Simulation summary

When SrPdGa₆ [P4/mmm] is calculated with DFT-r2SCAN, the energy above hull is 0.0 meV/atom, the cohesive energy is 3.35 eV/atom, the states at Fermi level is 0.26 per eV per atom, the unenhanced Sommerfeld coefficient is 4.88 mJ/(mol K²) and the density is 6.56 g/cm³.
We ran DFT-r2SCAN on TaMnCoGa [F4̄3m] and found that its isochoric heat capacity (50 K) is 14.8 J/(mol K), its isochoric heat capacity (100 K) is 50.0 J/(mol K), its isochoric heat capacity (200 K) is 82.0 J/(mol K), its isochoric heat capacity (298 K) is 91.2 J/(mol K), its isochoric heat capacity (600 K) is 97.6 J/(mol K) and its isochoric heat capacity (1000 K) is 98.8 J/(mol K).
We ran DFT-r2SCAN on CsBiMo₂O₈ (cesium bismuth molybdate) [P3̄] and found that its isochoric heat capacity (50 K) is 95 J/(mol K), its isochoric heat capacity (100 K) is 149 J/(mol K), its isochoric heat capacity (200 K) is 205 J/(mol K), its isochoric heat capacity (298 K) is 235 J/(mol K), its isochoric heat capacity (600 K) is 276 J/(mol K) and its isochoric heat capacity (1000 K) is 290 J/(mol K).
We ran DFT-r2SCAN on Ba4SrF10 [I4/m] and found that its isochoric heat capacity (50 K) is 86 J/(mol K), its isochoric heat capacity (100 K) is 214 J/(mol K), its isochoric heat capacity (200 K) is 318 J/(mol K), its isochoric heat capacity (298 K) is 346 J/(mol K), its isochoric heat capacity (600 K) is 368 J/(mol K) and its isochoric heat capacity (1000 K) is 372 J/(mol K).
We ran DFT-r2SCAN on Fe₃Co₂Ni₃ [Immm] and found that its energy above hull is 116 meV/atom, its cohesive energy is 4.73 eV/atom, its states at Fermi level is 0.61 per eV per atom, its unenhanced Sommerfeld coefficient is 11.60 mJ/(mol K²) and its density is 8.65 g/cm³.
When WAlSi [Fdd2] is calculated with DFT-r2SCAN, the energy above hull is 21 meV/atom, the cohesive energy is 5.64 eV/atom, the states at Fermi level is 0.42 per eV per atom, the unenhanced Sommerfeld coefficient is 2.97 mJ/(mol K²), the density is 9.33 g/cm³ and the formation energy with spin-orbit coupling is -0.213 eV/atom.
When a (100)-oriented slab of YIr₂P₂ (around 8 Å in thickness, indices relative to the ordered structure's axes, outermost Ir exchanged for Rh) is calculated with PBEsol+DMFT, the electronic heat capacity coefficient γ is 5.550 mJ/(mol K²).
When Ta₂Mo [P4/nmm] is calculated with PBEsol+DMFT, the electronic heat capacity coefficient γ is 6.522 mJ/(mol K²).
When the Ni₃Sb phase is calculated with DFT-r2SCAN, the volume change on forming from the elements is -20.6 %, the heat of formation is -38.88 kJ/mol and the energy above competing phases is 10.4 kJ/mol.
When TiTcBe₄ [F4̄3m] is calculated with DFT-r2SCAN, the energy above hull is 0.0 meV/atom, the cohesive energy is 4.80 eV/atom, the states at Fermi level is 0.61 per eV per atom, the unenhanced Sommerfeld coefficient is 8.70 mJ/(mol K²) and the density is 4.94 g/cm³.
We ran DFT-r2SCAN on Y3MnAu5 [R-3] and found that its energy above hull is 16 meV/atom, its cohesive energy is 4.45 eV/atom, its states at Fermi level is 0.54 per eV per atom, its unenhanced Sommerfeld coefficient is 11.43 mJ/(mol K²), its density is 11.42 g/cm³ and its formation energy with spin-orbit coupling is -0.846 eV/atom.
We ran r2SCAN+U+rVV10 on Cs₃MnI₅ [I4/mcm] and found that its vibrational entropy (50 K) is 158.4 J/(mol K), its vibrational entropy (100 K) is 288.0 J/(mol K), its vibrational entropy (200 K) is 434.7 J/(mol K), its vibrational entropy (298 K) is 522.0 J/(mol K), its vibrational entropy (600 K) is 678.6 J/(mol K) and its vibrational entropy (1000 K) is 792.9 J/(mol K).